Calculations on the (010) surface of ZrPt4Pd (Cmcm) (17.8 Å film) with TASK yield a work function of 4.3 eV. Calculations on monoclinic Sc2PdSn (#11) with DFT-r2SCAN (remark: metallic, and in good metals electrons carry most of the heat) yield a bulk over shear modulus of 2.23, a longitudinal sound speed of 4.84 km/s, a transverse sound speed of 2.56 km/s, a mean sound speed of 2.86 km/s, a Debye temperature of 309 K and a minimum lattice thermal conductivity of 0.73 W/(m K). With r²SCAN+rVV10, we obtain for triclinic C22H26Br2N2O2 (#2) a bulk modulus of 13 GPa. With DFT-r2SCAN, we obtain for orthorhombic YBiRu2O7 (#74) a field gradient Vzz (Y) of -13.9 ×10²¹ V/m², a field gradient's asymmetry (Y) of 0.10, a field gradient Vzz (Bi) of -10.2 ×10²¹ V/m², a field gradient's asymmetry (Bi) of 0.77, a quadrupole coupling size (Bi) of 104 MHz and a highest NQR line (Bi) of 16.4 MHz. Calculations on n-type carriers in Heusler Ru2VGa with HSE06 + spin-orbit coupling yield a highest power factor over relaxation time (with a coefficient of at least 100 microvolt per K, 300 K) of 6.3 ×10¹⁰ W/(m K² s). Calculations on cubic Ir3In7 (#229) with DFT-r2SCAN yield a lattice constant a of 9.451 Å. Calculations on tetragonal AuInPd2 (#123) with N12 yield a lowest optical phonon at the zone centre (negative if imaginary) of 114.0 cm⁻¹. Calculations on RbGdBeSe3 (Cmcm) with r²SCAN+rVV10 yield a mean field temperature of 9.9 K, a Curie Weiss temperature of -9.5 K, a magnon bandwidth of 0.74 meV and a fastest magnon speed of 0.49 km/s. With BEEF-vdW, we obtain for hexagonal Sb2Te (#164) ((0001) biaxial strain, ε = +2%) a lowest optical phonon at the zone centre (negative if imaginary) of 20.85 cm⁻¹. Calculations on monoclinic Bi4B6O15 (#15) with DFT-r2SCAN yield a nearest neighbours (B–O) of 1.43 Å and a nearest neighbours (Bi–O) of 2.21 Å. Calculations on KAlTe2 (I4/mcm) with r²SCAN+rVV10 yield a formation energy of -1.0 eV per atom. With DFT-r2SCAN, we obtain for tetragonal Mn4Ni9Hg6 (#83) a largest atomic moment of 3.70 μB, a magnetisation of 0.85 T, a size of the spin polarisation at Fermi level of 3 % and a lead of parallel spins over the best other order of 5 meV per magnetic atom. Calculations on the (114) surface of W2Al4Si (C2/m) with DFT-r2SCAN yield a work function of 4.5 eV. With r²SCAN+rVV10, we obtain for orthorhombic PtAt2Br2 (#65) a hole mass (along a) of 0.86 m_e, a hole mass (along c) of 3.6 m_e and a hole mass (along b) of 4.5 m_e. With HSEsol, we obtain for trigonal Cr2Ga2Se5 (#164) a theoretical band gap of 0.0 eV. Calculations on Mg on Y's site in YPSe3S (P-1) with r²SCAN+rVV10 with HSE06 band edges (remark: further charges may be stable) yield a zero phonon line (electron capture at charge 0) of 1.29 eV, a relaxation energy (electron capture at charge 0) of 0.54 eV, a mean phonon energy (electron capture at charge 0) of 28 meV, a classical barrier to nonradiative capture (electron capture at charge 0) of 0.26 eV, an emission peak if radiative (electron capture at charge 0) of 0.75 eV and an emission width at 300 K (electron capture at charge 0) of 0.41 eV.